First-principles data

| Crystal | Space group | Method | Result |
|---|---|---|---|
| RuPt$_2$Zn | I-4m2, No. 119 | PET-OMat-S (machine-learned potential) | G$_{VRH}$ 83.38 GPa; polycrystalline Young's modulus (Hill) 221.9 GPa; single-crystal elastic constant C11 290.1 GPa; single-crystal elastic constant C12 182.3 GPa; single-crystal elastic constant C13 179.2 GPa; single-crystal elastic constant C33 303.1 GPa |
| SnZr$_2$Se$_3$S$_3$ | P1, No. 1 | MACE-MPA-0+D3(BJ) (machine-learned potential) | G$_{VRH}$ 18.56 GPa; polycrystalline Young's modulus (Hill) 47.11 GPa; ν$_{VRH}$ 0.269 |
| Hf$_5$In$_2$N$_3$ | R-3m, No. 166 | PET-OMat-S (machine-learned potential) | G$_{VRH}$ 88.32 GPa; polycrystalline Young's modulus (Hill) 222.3 GPa; single-crystal elastic constant C11 279.2 GPa; single-crystal elastic constant C12 90.65 GPa; single-crystal elastic constant C13 103.6 GPa; single-crystal elastic constant C33 230.4 GPa |
| CoNi2Ag3Pt6 | Pm | EAM (force field) | G$_{VRH}$ 37.92 GPa; polycrystalline Young's modulus (Hill) 106.8 GPa; ν$_{VRH}$ 0.408; isotropic aggregate V$_P$ 3.861 km/s; polycrystalline shear wave velocity 1.524 km/s; Debye temperature from elastic wave velocities 212.5 K |
| Rb2NaAgTiTe4 | C222 | MACE-MPA-0+D3(BJ) (machine-learned potential) | G$_{VRH}$ 7.54 GPa; polycrystalline Young's modulus (Hill) 19.71 GPa; ν$_{VRH}$ 0.306; isotropic aggregate V$_P$ 2.459 km/s; polycrystalline shear wave velocity 1.299 km/s; Debye temperature from elastic wave velocities 131.5 K |
| Zn$_2$SiGeP$_4$ | I-4, No. 82 | MACE-MPA-0 (machine-learned potential) | G$_{VRH}$ 39.48 GPa; polycrystalline Young's modulus (Hill) 102.4 GPa; ω$_{max}$(Γ) of the simulation cell 413.6 cm⁻¹; ΔE$_{mix}$ vs. I-42d ZnSiP$_2$ and I-42d ZnGeP$_2$ -4.195 meV/atom; ν$_{VRH}$ 0.296; isotropic aggregate V$_P$ 6.088 km/s |
| LaNiZnGe | R3m, No. 160 | PET-OMat-S (machine-learned potential) | G$_{VRH}$ 31.27 GPa; polycrystalline Young's modulus (Hill) 82.91 GPa; single-crystal elastic constant C11 135.8 GPa; single-crystal elastic constant C12 68.82 GPa; single-crystal elastic constant C13 56.40 GPa; single-crystal elastic constant C33 95.39 GPa |
| Ca$_3$Li$_2$Al | P4/mmm, No. 123 | PET-MAD-S 1.6 (machine-learned potential) | G$_{VRH}$ 15.30 GPa; polycrystalline Young's modulus (Hill) 37.36 GPa; single-crystal elastic constant C11 37.84 GPa; single-crystal elastic constant C12 13.67 GPa; single-crystal elastic constant C13 16.64 GPa; single-crystal elastic constant C33 31.20 GPa |
| ZnCd4S2Se3 | Imm2 | PET-OMat-S (machine-learned potential) | G$_{VRH}$ 18.27 GPa; polycrystalline Young's modulus (Hill) 48.84 GPa; ν$_{VRH}$ 0.337; isotropic aggregate V$_P$ 3.849 km/s; polycrystalline shear wave velocity 1.909 km/s; Debye temperature from elastic wave velocities 212.5 K |
| In2Ga3Al3P8 | P3m1 | PET-OMat-S (machine-learned potential) | G$_{VRH}$ 41.44 GPa; polycrystalline Young's modulus (Hill) 104.3 GPa; single-crystal elastic constant C11 129.5 GPa; single-crystal elastic constant C12 47.74 GPa; single-crystal elastic constant C13 34.18 GPa; single-crystal elastic constant C33 156.2 GPa |
| FrNa$_2$AsSe$_4$ | I-42m, No. 121 | PET-MAD-S 1.6 (machine-learned potential) | G$_{VRH}$ 6.43 GPa; polycrystalline Young's modulus (Hill) 17.49 GPa; single-crystal elastic constant C11 38.63 GPa; single-crystal elastic constant C12 19.68 GPa; single-crystal elastic constant C13 13.01 GPa; single-crystal elastic constant C33 25.33 GPa |
| CaGa$_2$SiPN$_3$ | Cm, No. 8 | SevenNet-0 (machine-learned potential) | G$_{VRH}$ 27.72 GPa; polycrystalline Young's modulus (Hill) 75.26 GPa; ω$_{max}$(Γ) of the simulation cell 707.4 cm⁻¹; ν$_{VRH}$ 0.357; isotropic aggregate V$_P$ 5.553 km/s; polycrystalline shear wave velocity 2.617 km/s |